First-principles data

* GaBAsSb (space group Pmm2): OFR2 unit cell volume (Z = 1) 81.46 Å³, volume per atom 20.36 Å³
* FeCo3 (space group Cmmm): MACE-MPA-0 (machine-learned potential) unit cell volume 89.78 Å³, number of formula units Z 2
* Cd5HgS3Te2Se (space group Cm): r2SCAN meta-GGA unit cell volume 699.4 Å³, number of formula units Z 2, volume per atom 29.14 Å³
* Mg2TaCu (space group I4/mmm): r2SCAN-L unit cell volume (Z = 4) 272.8 Å³